Compound; Symmetry; System; Method; Result
MnGa₄O₈; C2/m; T = 300 K; r²SCAN+U; "lattice thermal conductivity along the a axis 10 W/(m K); lattice thermal conductivity κl in the b direction 27 W/(m K); c-axis lattice thermal conductivity 15 W/(m K)"
CuZnV₂O₇; C2; T = 300 K; DFT (r2SCAN); "κL 1.7 W/(m K); lattice thermal conductivity κ_pure of isotopically pure material 1.7 W/(m K); lattice thermal conductivity κL for 100 nm grains 1.5 W/(m K); lattice thermal diffusivity αL 0.75 mm²/s; volumetric heat capacity at constant volume 2.33 MJ/(m³ K); anharmonic phonon linewidth as a percentage of phonon frequency (weighted by heat capacity) 4.2"
CsMgBr₃; P6₃/mmc; T = 300 K; r²SCAN+rVV10; "κL 0.99 W/(m K); lattice thermal conductivity κ_pure of isotopically pure material 1.0 W/(m K); lattice thermal conductivity κL for 100 nm grains 0.91 W/(m K); lattice thermal diffusivity αL 0.79 mm²/s; volumetric heat capacity at constant volume 1.26 MJ/(m³ K); anharmonic phonon linewidth as a percentage of phonon frequency (weighted by heat capacity) 5.9"
Ca₃AlP₃; Cmce; T = 600 K; DFT (r2SCAN); "lattice thermal conductivity along the a axis 1.6 W/(m K); lattice thermal conductivity κl in the b direction 1.5 W/(m K); c-axis lattice thermal conductivity 1.8 W/(m K)"